First-principles data

Within PBE, trigonal Hg₂SSe (P3m1) is found to have a conventional cell volume of 115.8 Å³, a number of formula units Z of 1 and a volume per atom of 28.94 Å³.
Within PBEsol, monoclinic MgCd₃SeTe₃ (Cm) (remark: doubtful: it relaxed to a cell whose proportions differ from the given one's by over 8%) is found to have a conventional cell volume of 518.9 Å³ and a number of formula units Z of 2.
hexagonal HgZn₂S₃ (P6₃mc) was studied in PBEsol, where its conventional cell volume equals 253.2 Å³ and its number of atoms in the cell equals 12.
calcite CaCO3 (R-3c) was studied in PBE+D3(BJ), where its conventional cell volume (hexagonal axes) equals 370.6 Å³ and its number of atoms in the cell equals 30.
rhombohedral CaCrF₆ (R3̄) was studied in HSE06, where its conventional cell volume (hexagonal axes) equals 384.2 Å³ and its number of atoms in the cell equals 24.
tetragonal Y₂Pd₃ZnSi₄ (P4̄m2) was studied in MACE-MPA-0 (machine-learned potential), where its conventional cell volume equals 174.0 Å³ and its number of formula units Z equals 1.
D03 TaW₃ was studied in r2SCAN+rVV10, where its conventional cell volume equals 258.9 Å³, its number of formula units Z equals 4 and its volume per atom equals 16.18 Å³.
FeV2O4 (Fd-3m) was studied in r2SCAN+U, where its conventional cell volume equals 609.3 Å³, its number of atoms in the cell equals 56 and its volume per atom equals 10.88 Å³.
Ba4Cd2BiAs3 (Cm) was studied in PBEsol, where its conventional cell volume (20 atoms) equals 662.6 Å³ and its volume per atom equals 33.13 Å³.
monoclinic tungsten(IV) oxide (WO₂) (P2₁/c) was studied in PBEsol, where its conventional cell volume (12 atoms) equals 119.1 Å³.
Within PBE, La2CoIn5Ga5 (I-4m2) is found to have a conventional cell volume (Z = 2) of 619.1 Å³.
orthorhombic V₂AlB₂ (Cmmm) was studied in PBEsol, where its conventional cell volume equals 100.6 Å³, its number of atoms in the cell equals 10 and its volume per atom equals 10.06 Å³.
Within LDA, tetragonal LiO₂Br (P4₂/ncm) (remark: doubtful: it relaxed to a cell whose proportions differ from the given one's by over 8%) is found to have a conventional cell volume of 197.2 Å³ and a number of formula units Z of 4.
Within SevenNet-l3i5 (machine-learned potential), orthorhombic manganese monophosphide (MnP) (Pnma) is found to have a conventional cell volume of 95.61 Å³ and a number of atoms in the cell of 8.
cubic MgPtBi (F4̄3m) was studied in r2SCANh, where its conventional cell volume equals 268.0 Å³ and its number of atoms in the cell equals 12.
tetragonal Rb₂Mg₂PSb (P4mm) was studied in r2SCAN, where its conventional cell volume equals 182.3 Å³ and its number of formula units Z equals 1.
Within r2SCAN, orthorhombic W₃MoC₄ (Cmm2) is found to have a conventional cell volume of 166.3 Å³, a number of atoms in the cell of 16 and a volume per atom of 10.40 Å³.
Within GFN1-xTB (tight binding), triclinic AlGa₃PAs₂Sb (P1) is found to have a conventional cell volume (8 atoms) of 192.7 Å³ and a volume per atom of 24.08 Å³.
Within r2SCAN, rhombohedral LiScRh₄Ga₂ (R3̄m) is found to have a conventional cell volume (hexagonal axes, 24 atoms) of 331.9 Å³ and a volume per atom of 13.83 Å³.
orthorhombic Sr₂CoRuFe₂Si₄ (C222) was studied in MACE-MPA-0 (machine-learned potential), where its conventional cell volume equals 347.1 Å³ and its number of atoms in the cell equals 20.
Within r2SCAN, monoclinic CoRh₃O₆ (P2₁) is found to have a conventional cell volume (20 atoms) of 193.2 Å³ and a volume per atom of 9.660 Å³.
Within r2SCAN, tetragonal Sr₂YPd₄Ga₃ (P4̄m2) is found to have a conventional cell volume (Z = 1) of 214.7 Å³ and a volume per atom of 21.47 Å³.
Within r2SCAN, Zn6Te5S (P31m) is found to have a conventional cell volume (12 atoms) of 322.9 Å³ and a volume per atom of 26.91 Å³.
Within PBEsol, tetragonal Pd₃PtZn₂ (P4/mmm) is found to have a conventional cell volume (Z = 1) of 84.11 Å³.